First-principles data

With r2SCAN+rVV10 shifted to the HSE06 gap, we obtain for MgPb2As2 (Cmc2_1) a calculated optical absorption onset relative to Eg of 0.40 eV, an E_onset (direct absorption, α = 10/μm) of 1.11 eV, a direct optical absorption coefficient α at λ = 589 nm of 56 per μm and a limiting efficiency of a 0.5-micrometre-thick solar cell based on the direct absorption spectrum of 5.6 %.
With r2SCAN shifted to the HSE06 gap, we obtain for Sc2Cr4Ga3N3 (C2/c) a calculated optical absorption onset relative to Eg of 0.40 eV, an E_onset (direct absorption, α = 10/μm) of 1.17 eV, a direct optical absorption coefficient α at λ = 589 nm of 62 per μm and a limiting efficiency of a 0.5-micrometre-thick solar cell based on the direct absorption spectrum of 16.7 %.
With r2SCAN+rVV10 shifted to the HSE06 gap, we obtain for NaCu2AuCl8 (P2/m) a calculated optical absorption onset relative to Eg of 0.08 eV, an E_onset (direct absorption, α = 10/μm) of 2.62 eV, a direct optical absorption coefficient α at λ = 589 nm of 0.00 per μm and a limiting efficiency of a 0.5-micrometre-thick solar cell based on the direct absorption spectrum of 10.1 %.
With r2SCAN shifted to the HSE06 gap + spin-orbit coupling, we obtain for C3H7Br2NO2Pb (P2_1/c) a calculated optical absorption onset relative to Eg of 0.00 eV, an E_onset (direct absorption, α = 10/μm) of 3.07 eV, a direct optical absorption coefficient α at λ = 589 nm of 0.00 per μm and a limiting efficiency of a 0.5-micrometre-thick solar cell based on the direct absorption spectrum of 9.2 %.
With r2SCAN+rVV10 shifted to the HSE06 gap, we obtain for Cs2NaSe2 (C2/m) a calculated optical absorption onset relative to Eg of 0.01 eV, an E_onset (direct absorption, α = 10/μm) of 3.91 eV, a direct optical absorption coefficient α at λ = 589 nm of 0.00 per μm and a limiting efficiency of a 0.5-micrometre-thick solar cell based on the direct absorption spectrum of 19.2 %.
With r2SCAN+rVV10 shifted to the HSE06 gap, we obtain for Ba6N3HBr2 (P-3m1) a calculated optical absorption onset relative to Eg of 0.38 eV, an E_onset (direct absorption, α = 10/μm) of 2.86 eV, a direct optical absorption coefficient α at λ = 589 nm of 0.17 per μm and a limiting efficiency of a 0.5-micrometre-thick solar cell based on the direct absorption spectrum of 14.4 %.
Calculations on RbK2NpS4 (P2/m) with r2SCAN+rVV10 shifted to the HSE06 gap yield a calculated optical absorption onset relative to Eg of 0.45 eV, an E_onset (direct absorption, α = 10/μm) of 2.11 eV and a limiting efficiency of a 0.5-micrometre-thick solar cell based on the direct absorption spectrum of 18.6 %.
With r2SCAN shifted to the HSE06 gap + spin-orbit coupling, we obtain for RbBiSeS (R3m) a calculated optical absorption onset relative to Eg of 0.42 eV, an E_onset (direct absorption, α = 10/μm) of 2.02 eV, a direct optical absorption coefficient α at λ = 589 nm of 16 per μm and a limiting efficiency of a 0.5-micrometre-thick solar cell based on the direct absorption spectrum of 19.5 %.
Calculations on ordered AgTe0.5SeS0.5 (Cmc2_1) with r2SCAN+rVV10 shifted to the HSE06 gap yield a calculated optical absorption onset relative to Eg of 0.24 eV, an E_onset (direct absorption, α = 10/μm) of 2.42 eV, a direct optical absorption coefficient α at λ = 589 nm of 0.16 per μm and a limiting efficiency of a 0.5-micrometre-thick solar cell based on the direct absorption spectrum of 16.9 %.
With r2SCAN+rVV10 shifted to the HSE06 gap, we obtain for ordered BaTe0.5S0.5 (R3m) a calculated optical absorption onset relative to Eg of 0.30 eV, an E_onset (direct absorption, α = 10/μm) of 3.14 eV, a direct optical absorption coefficient α at λ = 589 nm of 0.00 per μm and a limiting efficiency of a 0.5-micrometre-thick solar cell based on the direct absorption spectrum of 7.2 %.
Calculations on ZrGeTe4 (Cmc21) with r2SCAN+rVV10 shifted to the HSE06 gap yield a calculated optical absorption onset relative to Eg of 0.36 eV, an E_onset (direct absorption, α = 10/μm) of 1.55 eV, a direct optical absorption coefficient α at λ = 589 nm of 20 per μm and a limiting efficiency of a 0.5-micrometre-thick solar cell based on the direct absorption spectrum of 19.5 %.
Calculations on Ca2Ta2VO8 (C2/c) with r2SCAN+U shifted to the HSE06 gap yield a calculated optical absorption onset relative to Eg of 0.05 eV, an E_onset (direct absorption, α = 10/μm) of 3.12 eV, a direct optical absorption coefficient α at λ = 589 nm of 0.00 per μm and a limiting efficiency of a 0.5-micrometre-thick solar cell based on the direct absorption spectrum of 7.8 %.
With r2SCAN+U shifted to the HSE06 gap, we obtain for Sr3MnFeO7 (I4mm) a calculated optical absorption onset relative to Eg of 0.05 eV, an E_onset (direct absorption, α = 10/μm) of 0.90 eV, a direct optical absorption coefficient α at λ = 589 nm of 15 per μm and a limiting efficiency of a 0.5-micrometre-thick solar cell based on the direct absorption spectrum of 25.0 %.
Calculations on K5AuP2 (P6_3/mmc) with r2SCAN+rVV10 shifted to the HSE06 gap yield a calculated optical absorption onset relative to Eg of 0.47 eV, an E_onset (direct absorption, α = 10/μm) of 2.27 eV, a direct optical absorption coefficient α at λ = 589 nm of 3.8 per μm and a limiting efficiency of a 0.5-micrometre-thick solar cell based on the direct absorption spectrum of 21.4 %.
With r2SCAN+rVV10 shifted to the HSE06 gap, we obtain for S4N2 (P42nm) a calculated optical absorption onset relative to Eg of 0.20 eV, an E_onset (direct absorption, α = 10/μm) of 2.42 eV, a direct optical absorption coefficient α at λ = 589 nm of 0.00 per μm and a limiting efficiency of a 0.5-micrometre-thick solar cell based on the direct absorption spectrum of 14.6 %.
With r2SCAN shifted to the HSE06 gap, we obtain for SmTbEr2N4 (P2/m) (remark: 4f levels left out) a calculated optical absorption onset relative to Eg of 0.29 eV, an E_onset (direct absorption, α = 10/μm) of 1.24 eV, a direct optical absorption coefficient α at λ = 589 nm of 22 per μm and a limiting efficiency of a 0.5-micrometre-thick solar cell based on the direct absorption spectrum of 21.4 %.
With r2SCAN shifted to the HSE06 gap, we obtain for Er3CuSnS7 (P6_3) (remark: 4f levels left out) a calculated optical absorption onset relative to Eg of 0.25 eV, an E_onset (direct absorption, α = 10/μm) of 3.19 eV, a direct optical absorption coefficient α at λ = 589 nm of 0.00 per μm and a limiting efficiency of a 0.5-micrometre-thick solar cell based on the direct absorption spectrum of 7.9 %.
Calculations on BaTa2S6 (C2/m) with r2SCAN+rVV10 shifted to the HSE06 gap yield a calculated optical absorption onset relative to Eg of 0.16 eV, an E_onset (direct absorption, α = 10/μm) of 2.41 eV, a direct optical absorption coefficient α at λ = 589 nm of 0.93 per μm and a limiting efficiency of a 0.5-micrometre-thick solar cell based on the direct absorption spectrum of 18.4 %.
With r2SCAN+rVV10 shifted to the HSE06 gap, we obtain for ordered WSe0.5S1.5 (P-6m2) a calculated optical absorption onset relative to Eg of 0.65 eV, an E_onset (direct absorption, α = 10/μm) of 2.25 eV, a direct optical absorption coefficient α at λ = 589 nm of 2.4 per μm and a limiting efficiency of a 0.5-micrometre-thick solar cell based on the direct absorption spectrum of 14.2 %.
With r2SCAN+rVV10 shifted to the HSE06 gap, we obtain for K3Al2Sb3 (Cmcm) a calculated optical absorption onset relative to Eg of 0.05 eV, an E_onset (direct absorption, α = 10/μm) of 2.12 eV, a direct optical absorption coefficient α at λ = 589 nm of 9.3 per μm and a limiting efficiency of a 0.5-micrometre-thick solar cell based on the direct absorption spectrum of 30.5 %.
With r2SCAN+rVV10 shifted to the HSE06 gap, we obtain for FrBiPo2 (R-3m) a calculated optical absorption onset relative to Eg of 0.19 eV, an E_onset (direct absorption, α = 10/μm) of 1.48 eV, a direct optical absorption coefficient α at λ = 589 nm of 32 per μm and a limiting efficiency of a 0.5-micrometre-thick solar cell based on the direct absorption spectrum of 23.3 %.
With r2SCAN shifted to the HSE06 gap, we obtain for Li4Ti3S8 (R-3m) a calculated optical absorption onset relative to Eg of 0.00 eV, an E_onset (direct absorption, α = 10/μm) of 1.18 eV, a direct optical absorption coefficient α at λ = 589 nm of 11 per μm and a limiting efficiency of a 0.5-micrometre-thick solar cell based on the direct absorption spectrum of 31.5 %.
With r2SCAN+rVV10 shifted to the HSE06 gap, we obtain for C24H18CuN8O2 (P-1) a calculated optical absorption onset relative to Eg of 0.56 eV, an E_onset (direct absorption, α = 10/μm) of 3.54 eV, a direct optical absorption coefficient α at λ = 589 nm of 0.00 per μm and a limiting efficiency of a 0.5-micrometre-thick solar cell based on the direct absorption spectrum of 4.0 %.
With r2SCAN+rVV10 shifted to the HSE06 gap, we obtain for AgAsS3 (Pnma) a calculated optical absorption onset relative to Eg of 0.05 eV, an E_onset (direct absorption, α = 10/μm) of 2.69 eV, a direct optical absorption coefficient α at λ = 589 nm of 0.00 per μm and a limiting efficiency of a 0.5-micrometre-thick solar cell based on the direct absorption spectrum of 19.0 %.